{"compound": "Sr2Ni3P3 (strontium nickel phosphide)", "space_group": "Immm, No. 71", "method": "DFT (r2SCAN)", "cell volume (Z = 4) [Å³]": 541.4}
{"compound": "Sb4Te3Se3", "space_group": "Cm, No. 8", "method": "HSE06+D3", "cell volume [Å³]": 557.4, "number of formula units Z": 2, "volume per atom [Å³]": 27.87}
{"compound": "TiNb2Mo intermetallic", "space_group": "P4/mmm, No. 123", "method": "DFT (r2SCAN)", "cell volume [Å³]": 68.48, "number of atoms in the cell": 4}
{"compound": "AuAlSe2 (gold aluminum selenide)", "space_group": "P4_2/m, No. 84", "method": "DFT (r2SCAN)", "remark": "doubtful: two programs disagree under PBEsol", "cell volume (8 atoms) [Å³]": 233.4}
{"compound": "SrMg2Bi2 intermetallic", "space_group": "I4/mmm, No. 139", "method": "DFT (r2SCAN)", "cell volume [Å³]": 310.4, "number of formula units Z": 2}
{"compound": "LaKSi2O6", "space_group": "Fm-3m, No. 225", "method": "hybrid DFT (HSE06)", "cell volume (Z = 4) [Å³]": 389.0}
{"compound": "face-centered cubic potassium", "method": "RPBE", "cell volume [Å³]": 315.0, "number of atoms in the cell": 4}
{"compound": "Fe2(C2O4)(HPO4)2·2H2O", "space_group": "P-1, No. 2", "method": "r2SCAN+U+rVV10", "cell volume [Å³]": 263.4, "number of formula units Z": 1}
{"compound": "CaCu2SiS3Se", "space_group": "Cm, No. 8", "method": "r2SCAN+SOC", "cell volume [Å³]": 325.8, "number of atoms in the cell": 16}
{"compound": "LaIrGe3 (lanthanum iridium germanide)", "space_group": "I4mm, No. 107", "method": "DFT (r2SCAN)", "cell volume (10 atoms) [Å³]": 200.0}
{"compound": "NdN (neodymium nitride)", "space_group": "R3m, No. 160", "method": "optB86b-vdW", "cell volume (hexagonal axes) [Å³]": 101.8, "number of formula units Z": 3}
{"compound": "BaSrY2O5", "space_group": "Cm", "method": "MACE-MPA-0 (machine-learned potential)", "cell volume (18 atoms) [Å³]": 311.4}